When Cu2InAlTe2Se2 [#1] is calculated with PET-OMAD-S (machine-learned potential), the cell volume V is 202.8 Å³, the number of formula units Z is 1 and the volume per atom is 25.35 Å³. When Rb2InCuCl6 [#225] is calculated with GGA-PBEsol, the cell volume V is 1001 Å³, the number of formula units Z is 4 and the volume per atom is 25.04 Å³. When Sc3Sb2Se [#71] is calculated with r2SCAN+rVV10, the cell volume V (Z = 2) is 282.0 Å³ and the volume per atom is 23.50 Å³. When Na2HPO4 [Pmn21] is calculated with r²SCAN, the cell volume V is 207.7 Å³ and the number of formula units Z is 2. We ran r²SCAN on Mg8Pd2Ag4SnSi [#12] and found that its cell volume V (32 atoms) is 573.1 Å³. When MnFePtNi [Pmmm] is calculated with GGA-PBEsol, the cell volume V (Z = 1) is 49.02 Å³. We ran r²SCAN on ScHf3N5 [P63/mmc] and found that its cell volume V (18 atoms) is 242.6 Å³. When TaPd6Cu3 [#11] is calculated with r²SCAN, the cell volume V is 284.4 Å³ and the number of formula units Z is 2. When Zn2SnSe2S2 [#5] is calculated with r2SCAN+D3(BJ), the cell volume V (Z = 2) is 330.2 Å³. We ran GGA-PBEsol on Hf3Fe4In [#12] and found that its cell volume V is 235.0 Å³, its number of atoms in the cell is 16 and its volume per atom is 14.69 Å³. We ran DFT-LDA on MnFe2CoNi8 [#47] and found that its cell volume V (12 atoms) is 123.5 Å³. We ran HSE on Ti5Ga [#65] and found that its cell volume V (Z = 2) is 198.8 Å³. We ran GGA-PBEsol on NaSrP [#189] and found that its cell volume V is 223.1 Å³ and its number of formula units Z is 3. We ran r2SCAN+rVV10 on BaNi2Ge2 [#12] and found that its cell volume V is 201.6 Å³, its number of atoms in the cell is 10 and its volume per atom is 20.16 Å³. We ran r2SCAN+U on FeGa2AlO6 [P-6m2] and found that its cell volume V is 100.1 Å³ and its number of formula units Z is 1. When rock-salt nickel oxide is calculated with r2SCANh, the cell volume V is 72.08 Å³, the number of atoms in the cell is 8 and the volume per atom is 9.010 Å³. When rubidium lead fluoride (RbPbF3) [#161] is calculated with HSE06+D3, the cell volume V (hexagonal axes, Z = 6) is 606.9 Å³. We ran GGA-PBEsol on Sn3Ge7Si2 [#8] and found that its cell volume V is 600.2 Å³ and its number of formula units Z is 2. When WRe [#65] is calculated with EAM (force field), the cell volume V (4 atoms) is 59.13 Å³. When Mo3Cr2 [#123] is calculated with OFR2, the cell volume V (Z = 2) is 137.7 Å³. We ran PET-OMAD-S (machine-learned potential) on Ag5CdSn2 [#25] and found that its cell volume V (8 atoms) is 149.8 Å³. We ran r²SCAN on Mg2RhP [#194] and found that its cell volume V (Z = 2) is 126.4 Å³. We ran r²SCAN on Ca6Sn2O [#225] and found that its cell volume V (Z = 4) is 950.1 Å³ and its volume per atom is 26.39 Å³. We ran GGA-PBEsol on BaSrAl4S8 [#21] and found that its cell volume V is 671.2 Å³, its number of formula units Z is 2 and its volume per atom is 23.97 Å³. When ScZnInO4 [R3m] is calculated with PET-OMAD-S (machine-learned potential), the cell volume V (hexagonal axes, 21 atoms) is 263.5 Å³ and the volume per atom is 12.55 Å³. We ran PET-OMAD-S (machine-learned potential) on ScBiS3 [#161] and found that its cell volume V (hexagonal axes) is 701.0 Å³ and its number of atoms in the cell is 30. We ran Tersoff (force field) on Ge [Ia-3] and found that its cell volume V is 335.7 Å³, its number of atoms in the cell is 16 and its volume per atom is 20.98 Å³. When Y4SeTe5 [#12] is calculated with MACE-MPA-0 (machine-learned potential), the cell volume V (20 atoms) is 690.0 Å³ and the volume per atom is 34.50 Å³. We ran r²SCAN on D019 WIr3 [P63/mmc] and found that its cell volume V is 115.5 Å³ and its number of atoms in the cell is 8. We ran vdW-DF3-opt1 on Mg3Hg3Se5Te [#156] and found that its cell volume V (Z = 1) is 344.5 Å³. When titanium monosilicide (TiSi) [#123] is calculated with HSE, the cell volume V is 28.51 Å³ and the number of formula units Z is 1. We ran r²SCAN on MgIn2Ge [#123] and found that its cell volume V (4 atoms) is 89.16 Å³ and its volume per atom is 22.29 Å³.